Simulation summary

At the r2SCAN meta-GGA level, hexagonal MgHfGa in No. 194 shows an ε2^inter(0.5 eV) of 24, an ε2^inter(0.75 eV) of 20, an ε2^inter(1 eV) of 34, an ε2^inter(1.25 eV) of 29, an ε2^inter(1.5 eV) of 23 and an ε2^inter(2 eV) of 19.
According to r2SCAN meta-GGA, orthorhombic La6Pd5Pt in No. 71 has an ε2^inter(3 eV) of 8.5 and an ε2^inter(5 eV) of 11.